{"compound": "Al₂CoCuNi", "space_group": "P3m1, No. 156", "method": "r2SCAN", "electronic density of states near the Fermi level (within about 0.2 eV) [states/eV per atom]": 0.541}
{"compound": "Cd₂Nb₄TiZr", "space_group": "P4̄m2, No. 115", "system": "1 + 1 superlattice", "method": "rVV10", "electronic density of states near the Fermi level (within about 0.4 eV) [states/eV per atom]": 1.228}
{"compound": "Pt₄Sn₄Y₃", "space_group": "Immm, No. 71", "method": "r2SCAN", "⟨q_Bader⟩(Y) [e]": 1.76, "⟨q_Bader⟩(Pt) [e]": -1.30, "⟨q_Bader⟩(Sn) [e]": -0.02}
{"compound": "wurtzite-stannite Cu₂HgS₄Si", "system": "substitutional antimony on the sulfur site (Sb_{S}) (site 3 of 3), 1 in 16", "method": "HSE06", "ΔE_sub [eV]": 2.2}